Computed values

Within r2SCAN+rVV10, Ag2MgGeTe4 (I-4) is found to have a density ρ of 5.43 g cm⁻³, an E_compound − E_competing phases of 23 meV/atom and a cohesive energy of 3.05 eV/atom.
non-crystalline Zn0.65In0.14Ge0.13Si0.08Ox was studied in r2SCAN+rVV10 (remark: a learned potential made the glass), where its density ρ equals 5.38 g cm⁻³.